Calculated properties

formula & space group & case & functional & remark & result \\
\hline
Ba2V4Te3O18 & C2/c & - & LAK & - & computed VBM–CBM gap 3.3 eV \\
LaSc$_2$Cu & P4/mmm & - & r²SCAN & - & zz component of the La electric-field-gradient tensor in its principal axis system -17.5 ×10²¹ V/m²; η$_Q$(La) 0.00; abs(C$_Q$) for La 87.0 MHz; La NQR frequency ν$_{NQR}$ (highest line) 18.6 MHz; zz component of the Sc electric-field-gradient tensor in its principal axis system 0.28 ×10²¹ V/m²; η$_Q$(Sc) 0.00 \\
ScTe$_3$ & Cmcm & - & r²SCAN & - & density ρ 6.15 g/cc; energy above the convex hull of competing phases 108 meV/atom; atomisation energy per atom 3.50 eV atom⁻¹; density of states at the Fermi energy 0.23 per eV per atom \\
film of defect chalcopyrite ZnAl$_2$Te$_4$(100) on tetragonal Cu$_2$CdSiTe$_4$(001) & - & - & r2SCAN+rVV10 with HSE06 band edges & - & hole barrier from ZnAl$_2$Te$_4$ into Cu$_2$CdSiTe$_4$ -1.84 eV; electron barrier from Cu$_2$CdSiTe$_4$ into ZnAl$_2$Te$_4$ -0.787 eV \\
MoI3 & P63/mcm & - & HSE06 & - & computed VBM–CBM gap 2.6 eV \\
CuAl5Se8 & F-43m & - & r²SCAN & - & single-axis rms displacement u$_{rms}$ (Cu, 298 K) 0.110 Å; single-axis rms displacement u$_{rms}$ (Al, 298 K) 0.095 Å; single-axis rms displacement u$_{rms}$ (Se, 298 K) 0.084 Å \\
Cm ScAl3N4(010) [wurtzite (11-20)] on Fd-3m Si(111) & - & - & r2SCAN+rVV10 with HSE06 band edges & - & hole barrier from ScAl$_3$N$_4$ into Si -2.59 eV; electron barrier from Si into ScAl$_3$N$_4$ 1.34 eV \\
NiCr3S6 & R-3 & at 300 K & r²SCAN & metallic, and in good metals electrons carry most of the heat; the lattice part leaves out scattering by electrons, so may be too high & lattice contribution to the thermal conductivity parallel to a 6.2 W m-1 K-1; b-axis lattice thermal conductivity 6.2 W m-1 K-1; c-axis lattice thermal conductivity 3.0 W m-1 K-1 \\